formula, space group, case, method, electron work function [eV], experiment
Y2Bi2O, C2/m, (201) surface, r2SCAN+rVV10, 4.15, -
Y2BiO5, P21/c, "(321) facet, top layer 3 O (out of Y2O10), then YBi, Y2O7 (out of Y2O10) and YBi", r2SCAN, 5.40, -
shandite-type Rh3Sn2S2, -, "(10-11) facet, top layer a half-occupied layer of RhSn, then S", r2SCAN, 4.74, -
V2Mo3, R-3m, (10-10) facet, r2SCAN, 4.00, -
TaMo6, R-3, "(11-20) surface, 11.8 Å film", PBEsol, 4.36, -
ScIr2Ga, P4/mmm, "(111) surface, ending in ScIr2Ga over ScIr2Ga", r2SCAN, 4.60, -
CuNiSe2, P-1, (010) facet, r2SCAN, 5.55, -
Al5O8, P63mc, "(10-13) facet, top layer AlO2 (out of AlO6), then AlO3", r2SCAN, 7.33, -
IrNi, I41/amd, "(001) surface, 9.3 Å film", MS-B86bl, 5.27, -
Pd4AgSn, -, "slab model of the (100) surface, thickness ≈ 8 Å, indices referred to the ordered cell", TM, 4.48, -
Gd5Ge3C, P63/mcm, (11-20) facet, r2SCAN, 3.84, -
MnIr5Al4, P4/mmm, "(100) facet, top layer MnAl4, then 5 Ir", r2SCAN, 3.85, -
Co2ZnSi, P4/mmm, (001) facet, r2SCAN, 4.31, -
Y3Ir2NiAl3, P-62m, "(10-10) facet, t_film = 12.0 Å", HSE06, 3.00, -
SrRuO3, R-3c, "(0001) facet, top layer Ru, then SrO3", r2SCAN, 4.08, "SrRuO3 (perovskite, Pnma): work function 5.2 eV"
ScFe6Ge4, R-3m, "(01-12) facet, top layer Ge, then 2 Fe", r2SCAN, 4.65, -
LaGa2Al2, I4/mmm, "(101) facet, top layer Al, then Ga", r2SCAN, 4.47, -
filled skutterudite ThRu4P12, -, "(110) facet, top layer a half-occupied layer of P, then Ru2P2", r2SCAN, 4.79, -
ErTiGe, P4/nmm, "(101) facet, top layer a half-occupied layer of Ge, then Ti", r2SCAN, 4.53, -
La5B2N6, C2/m, "(311) surface, ending in LaB over N", r2SCAN, 1.64, -
Ti5IrGa2, I4/mmm, "(100) facet, t_film = 9.0 Å", r2SCAN, 4.57, -
YbTi8O6, C2/m, (103) facet, r2SCAN, 3.49, -
Y6Pt7Ag, R-3, (4-3-11) facet, r2SCAN, 3.43, -
Ti2SiN, P63/mmc, (10-12) facet, r2SCAN, 3.58, -
Hf3Cu4Si4, Immm, "(001) facet, top layer Hf, then 2 Cu", r2SCAN, 3.89, -
TcAs4, P-1, (001) facet, r2SCAN, 5.09, -
B2 HfPd, -, "(100) facet, top layer a half-occupied layer of Pd, then Hf", r2SCAN, 4.31, -
CaLaPdAu, Amm2, "(100) facet, top layer CaPd, then LaAu", r2SCAN, 2.97, -
MnFe3Ni, I4mm, "(110) surface, 7.9 Å film", PBEsol, 4.90, -
Cu2GaF6, Pnnm, "(100) facet, top layer 2 F, then F", r2SCAN, 5.79, -
ZrNbN2, P63/mmc, (10-13) facet, r2SCAN, 2.96, -
D019 TiCo3, P63/mmc, (20-21) facet, r2SCAN, 4.50, -